compound & space group & case & theory & remark & single-grain lattice thermal conductivity κ$_{l}$ (a axis, 100 nm grain) [W/m-K] & lattice thermal conductivity κ$_{L}$ of an individual 100 nm crystallite along the b axis [W/m-K] & κ$_{L}$ ∥ c (within one 100 nm grain) [W/m-K] \\
\hline
InGaO$_{2}$ & R$\bar{3}$m, no. 166 & absolute temperature 600 K & r2SCAN & metallic, and in good metals electrons carry most of the heat; the lattice part leaves out scattering by electrons, so may be too high & 7.3 & 7.3 & 3.4 \\